Computed values

* Hf-Ti-Re-Cd compound HfTi₄Re₃Cd₂ (space group #99): r²SCAN+rVV10 (remark: the magnetic order is undecided) total magnetic moment per formula unit 1.35 μB